Compound, Space group, System, Functional, Remark, Result
(O2)RhF6, P-1, -, DFT-HSE06, -, theoretical E_gap 0.00 eV
CdBeSe2, Pna21, interstitial Be, DFT-HSE06, -, (+2/+1) level relative to the valence band maximum 1.87 eV; (+2/+1) level's depth below the conduction band minimum 0.95 eV; (+1/0) level relative to the valence band maximum 2.58 eV; donor ionization energy (+1/0) 0.23 eV; acceptor ionization energy (0/-1) 2.64 eV; (0/-1) level's depth below the conduction band minimum 0.18 eV
ScSbTe, Pnma, -, r2SCAN+rVV10, -, band gap pressure coefficient -22.3 meV/GPa; theoretical V(dE_g/dV) 1.53 eV; theoretical hydrostatic deformation potential of the lowest direct gap (dE/d ln V) 0.81 eV; K 68.5 GPa
C12H18Br2, P2_1/c, -, r2SCAN+rVV10, -, main component V_zz of the EFG tensor at Br 70.6 ×10²¹ V/m²; η_Q(Br) 0.06; magnitude of the Br quadrupole coupling constant 527 MHz; highest-frequency Br NQR line 264 MHz
AuPt8Sr3, R3m, -, DFT-r2SCAN, -, volume-normalized absorption cross section of a small nanosphere in water (400–700 nm) 17 μm²/μm³; volume-normalized absorption cross section of a small nanosphere in water (700–1350 nm) 4.8 μm²/μm³
VCr3GaTe8, R3m, at a temperature of 600 K, r2SCAN+rVV10, -, frequency at which the normalised accumulated lattice thermal conductivity reaches 50% 31 1/cm; frequency at which the normalised accumulated lattice thermal conductivity reaches 90% 74 1/cm
InNi4Sb, Cmcm, -, r2SCAN+rVV10, -, energy width of the hyperbolic regime 0.00 eV; chroma √(a*² + b*²) 9; L* colour parameter 80.2; a* (redness/greenness) 1; b* component in CIE L*a*b* color space 9; plasma energy (minimum over polarisation directions) 2.68 eV
alluaudite-type NaCdIn2P3O12, -, -, DFT-HSE06, -, theoretical minimum direct band gap 5.13 eV; theoretical fundamental gap including spin–orbit effects 5.11 eV
beta-Ga2O3, C2/m, C on O's site next to Si on Ga's site, DFT-HSE06, C_O–Si_Ga(+5) may not be converged; shallow levels aren't counted, most positive stable charge state 5 e
Ga2Fr2As2O, C2/m, -, r2SCAN+rVV10, -, main component V_zz of the EFG tensor at As -9.30 ×10²¹ V/m²; η_Q(As) 0.44; magnitude of the As quadrupole coupling constant 69.9 MHz; highest-frequency As NQR line 36.1 MHz; main component V_zz of the EFG tensor at O 11.1 ×10²¹ V/m²; η_Q(O) 0.19
lutetium carbodiimide (Lu2(CN2)3), R32, -, DFT-r2SCAN, signs depend on the cell's orientation, second-order NLO tensor element d11 3.67 pm/V
RuSeS, P2_13, at a temperature of 600 K, DFT-r2SCAN, -, median MFP of heat-carrying phonons 42 nm; thermal-conductivity-weighted median phonon group velocity 3.6 km s⁻¹; median lifetime of heat-carrying phonons 10 ps
trigonal selenium, -, point defect Br(Se), DFT-HSE06, -, (+1/0) level relative to the valence band maximum 0.67 eV; donor ionization energy (+1/0) 0.90 eV; acceptor ionization energy (0/-1) 0.91 eV; (0/-1) level's depth below the conduction band minimum 0.66 eV
CoAgSe4, P2/m, -, DFT-r2SCAN, -, elastic constant C11 79.0 GPa; elastic constant C12 31.3 GPa; elastic constant C13 16.1 GPa; elastic constant C22 135 GPa; elastic constant C23 35.6 GPa; elastic constant C33 87.5 GPa
PuAgK2Cl6, P2_1/c, -, r2SCAN+U, -, nearest-neighbour Pu–Cl distance 2.72 Å; nearest-neighbour Ag–Cl distance 2.73 Å; nearest-neighbour K–Cl distance 3.14 Å
Ru4CrTi5, P4/mmm, -, DFT-r2SCAN, -, interband contribution to ε_2 at 3 eV 29; interband contribution to ε_2 at 5 eV 13